Formula, Space group, Theory, States at the Fermi level per eV per atom of its element (Ir 5d), States at the Fermi level per eV per atom of its element (Ag 4d), States at the Fermi level per eV per atom of its element (Ga 4s), States at the Fermi level per eV per atom of its element (Ga 4p)
orthorhombic AgGa4Ir, Cmmm, DFT (r2SCAN), 0.22, 0.045, 0.037, 0.23